With DD-RSH-CAM, we obtain for a Si self-interstitial in Ba2Si5N8 (Pmn21) (remark: further charges may be stable) a trap level Et − Ev (+2/+4) of 1.91 eV, a trap depth Ec − Et (+2/+4) of 3.01 eV, a trap level Et − Ev (+1/+2) of 3.34 eV, a trap depth Ec − Et (+1/+2) of 1.57 eV, a trap level Et − Ev (0/+1) of 3.51 eV and a trap depth Ec − Et (0/+1) of 1.40 eV.
Calculations on Tl2FeCrF6 (I4/mmm) with r²SCAN+U yield a distance between the nearest iron and fluorine atoms of 1.98 angstrom, a distance between the nearest chromium and fluorine atoms of 1.99 angstrom and a distance between the nearest thallium and fluorine atoms of 2.93 angstrom.
Calculations on K3NpS4 (P2/c) with r²SCAN+rVV10 yield a formation energy per atom of -1.6 eV/atom.
Calculations on LiLa2CuO2Se2 (P-4m2) with MGGAC yield a calculated band gap Eg of 2.6 eV.
With r2SCAN, we obtain for Y3ONS2 (C2/m) a rigidity modulus of 52.1 GPa, an E-modulus of 131 GPa, a Poisson's ratio of 0.26, a mass per unit volume of 4.41 g/cm³, an incompressibility K of 88.0 GPa and a universal elastic anisotropy (AU) of 0.36.
With mBEEF, we obtain for the (11-20) surface of RbCrSe2 (P-3m1) (d_slab = 5.7 Å) a magnetization M of 0.8 μB per atom.
Calculations on ZrRh2Au (P4/mmm) with r2SCAN yield a mean imaginary part of the interband dielectric function from 800 to 2500 nm of 21.
With r²SCAN+rVV10 and r²SCAN, we obtain for Cs3BS3 (P21/c) a dimensionless Fröhlich coupling strength for electrons of 5.50, a conduction-band polaron binding energy of 122 meV and a mean polar LO phonon energy of 20 meV.
With HSE06 + spin-orbit coupling, we obtain for LaAg3Se3 (R-3) a Seebeck coefficient S of the undoped material at 900 K of -641 μV K⁻¹.
Calculations on BaIn2SnBi2 (Pmc21) with r²SCAN+rVV10 yield a Ba 5p electron count per atom (filled states) of 6.0, an occupied Ba 5p band centre relative to EF of -14.35 eV, an In 5s electron count per atom (filled states) of 1.6, an occupied In 5s band centre relative to EF of -4.67 eV, an In 5p electron count per atom (filled states) of 1.6 and a Sn 5s electron count per atom (filled states) of 1.7.
Calculations on distorted-rutile niobium(IV) oxide (I41/a) with B3LYP yield an isotropic shear modulus of 98.9 GPa, an effective isotropic Young modulus Y of 259 GPa, a Poisson's ratio (polycrystalline average) of 0.309, a stiffness matrix element C11 of 405 GPa, a stiffness matrix element C12 of 104 GPa and a stiffness matrix element C13 of 158 GPa. Measurements on it find a shear modulus of 97.7 GPa (tetragonal, 298 K, Hill average from single-crystal constants, ultrasonic pulse), a Poisson's ratio of 0.319 (tetragonal, 296 K, Hill average from single-crystal constants, ultrasonic pulse), a C11 of 433 GPa (single crystal, 293 K), a C12 of 93 GPa (low-temperature phase (distorted rutile), at low temperature) and a C13 of 171 GPa (single crystal, 293 K).
With r2SCAN, we obtain for ZrNb3Co8 (P3m1) a minimum Co–Co interatomic distance of 2.38 angstrom, a distance between the nearest niobium and cobalt atoms of 2.73 angstrom and a distance between the nearest zirconium and cobalt atoms of 2.82 angstrom.